[r2SCAN+rVV10 with HSE06 band edges] film of Fm-3m Al(100) on Pnma CaZrO3(010) (remark: this method failed a lab check: a barrier's change between two metals on one substrate): electron injection barrier = 1.33 eV, hole injection barrier = 4.31 eV
[r2SCAN+rVV10 with HSE06 band edges] film of Fm-3m TaC(100) on Imm2 SrSi6N8(100) (remark: this method failed a lab check: a barrier's change between two metals on one substrate): electron injection barrier = 1.99 eV, hole injection barrier = 2.45 eV